At the DFT (r2SCAN) level, ZnTeO4 in Cmmm shows a net magnetization of 0.0 μB/atom. According to r2SCAN+rVV10, AsTeO4Br in P-1 has a net magnetization of 0.0 μB/atom.